PBEsol+DMFT gives Co$_2$FeRh (#12) a linear specific heat coefficient γ of 52.04 mJ/(mol K²). r²SCAN+rVV10 predicts that a-As$_{30}$Te$_{26}$Se$_{20}$S$_{24}$ (remark: a learned potential made the glass) has a phonon entropy at room temperature of 5.00 k_B per atom and a zero-point energy per atom of 27.5 meV/atom. r²SCAN gives Mg3Mn2Al18 (Fd-3m) an E$_{hull}$ of 0.0 meV/atom, a cohesive energy of 3.41 eV atom⁻¹, a density of states at the Fermi energy of 0.37 per eV per atom, a Sommerfeld constant without mass enhancement of 19.8 mJ/(mol K²) and a theoretical density of 2.98 g cm⁻³. r²SCAN predicts that AlO$_3$Si (#162) has a heat capacity C$_v$ at 50 K of 2.5 J/(mol K), a heat capacity C$_v$ at 100 K of 15.5 J/(mol K), a heat capacity C$_v$ at 200 K of 51.0 J/(mol K), a heat capacity C$_v$ at 298 K of 76.5 J/(mol K), a heat capacity C$_v$ at 600 K of 108.0 J/(mol K) and a heat capacity C$_v$ at 1000 K of 118.0 J/(mol K). r²SCAN gives YRu2AlC (Cmcm) an E$_{hull}$ of 36 meV/atom, a cohesive energy of 6.08 eV atom⁻¹, a density of states at the Fermi energy of 0.82 per eV per atom, a Sommerfeld constant without mass enhancement of 9.70 mJ/(mol K²) and a theoretical density of 7.02 g cm⁻³. r²SCAN predicts that BK$_2$LiO$_3$ (#5) has a heat capacity C$_v$ at 50 K of 29.4 J/(mol K), a heat capacity C$_v$ at 100 K of 65.8 J/(mol K), a heat capacity C$_v$ at 200 K of 103.6 J/(mol K), a heat capacity C$_v$ at 298 K of 125.3 J/(mol K), a heat capacity C$_v$ at 600 K of 155.4 J/(mol K) and a heat capacity C$_v$ at 1000 K of 166.6 J/(mol K). r²SCAN gives Y2CuS4 (P21/m) an E$_{hull}$ of 92 meV/atom, a cohesive energy of 5.13 eV atom⁻¹, a density of states at the Fermi energy of 0.08 per eV per atom, a Sommerfeld constant without mass enhancement of 1.26 mJ/(mol K²) and a theoretical density of 4.47 g cm⁻³. r²SCAN gives Ba3Y2OsO9 (P-3m1) an E$_{hull}$ of 6 meV/atom, a cohesive energy of 6.10 eV atom⁻¹, a density of states at the Fermi energy of 0.38 per eV per atom, a Sommerfeld constant without mass enhancement of 13.5 mJ/(mol K²), a theoretical density of 6.64 g cm⁻³ and a heat of formation with spin-orbit effects included of -2.906 eV atom⁻¹. r²SCAN predicts that As$_4$Fe$_2$Hf$_3$Pd$_2$ (#6) has an E$_{hull}$ of 40 meV/atom, a cohesive energy of 5.08 eV atom⁻¹, a density of states at the Fermi energy of 0.16 per eV per atom, a Sommerfeld constant without mass enhancement of 4.1 mJ/(mol K²), a theoretical density of 10.14 g cm⁻³ and a heat of formation with spin-orbit effects included of -0.709 eV atom⁻¹. PBEsol+DMFT predicts that SrNiZnAl2 (I4mm) has a linear specific heat coefficient γ of 7.725 mJ/(mol K²). r²SCAN gives Tb3Mn3Ga2Si (P-62m) a heat capacity C$_v$ at 50 K of 76.5 J/(mol K), a heat capacity C$_v$ at 100 K of 157.5 J/(mol K), a heat capacity C$_v$ at 200 K of 203.4 J/(mol K), a heat capacity C$_v$ at 298 K of 214.2 J/(mol K), a heat capacity C$_v$ at 600 K of 222.3 J/(mol K) and a heat capacity C$_v$ at 1000 K of 223.2 J/(mol K). r²SCAN gives GePd$_8$Te$_2$ (#12) an E$_{hull}$ of 26 meV/atom, a cohesive energy of 4.08 eV atom⁻¹, a density of states at the Fermi energy of 0.37 per eV per atom, a Sommerfeld constant without mass enhancement of 9.6 mJ/(mol K²), a theoretical density of 10.65 g cm⁻³ and a heat of formation with spin-orbit effects included of -0.318 eV atom⁻¹. r²SCAN, harmonic gives orthorhombic CaGeO$_3$ perovskite a r2SCAN ratio of the top to the bottom of the first phonon gap (1 if gapless) of 1.09, a zero-point energy (ZPE) calculated with r2SCAN of 68.4 meV/atom and a lattice vibrational entropy (r2SCAN, T = 298 K) of 86.0 J/(mol K). Experiment gives CaGeO3 (triclinic, P-1) a standard entropy of 87.4 J/(mol K) (298 K). PBEsol+DMFT predicts that Co$_2$Rh (#227) has a linear specific heat coefficient γ of 31.77 mJ/(mol K²). r²SCAN+rVV10 predicts that Nb$_4$Pd$_3$Se$_{12}$ (#12) has an E$_{hull}$ of 38 meV/atom, a cohesive energy of 4.60 eV atom⁻¹, a density of states at the Fermi energy of 0.33 per eV per atom, a Sommerfeld constant without mass enhancement of 14.8 mJ/(mol K²) and a theoretical density of 6.48 g cm⁻³. r²SCAN+rVV10 gives PaPu$_2$S$_6$Tl$_3$ (#12) an E$_{hull}$ of 54 meV/atom, a cohesive energy of 4.78 eV atom⁻¹, a density of states at the Fermi energy of 0.64 per eV per atom, a Sommerfeld constant without mass enhancement of 18.0 mJ/(mol K²), a theoretical density of 7.83 g cm⁻³ and a heat of formation with spin-orbit effects included of -1.408 eV atom⁻¹.